Calculated properties

At the SevenNet-l3i5 (machine-learned potential) level, HfReS$_{2}$Te$_{2}$ (space group Imm2) shows a cell volume (Z = 4) of 609.9 Å³.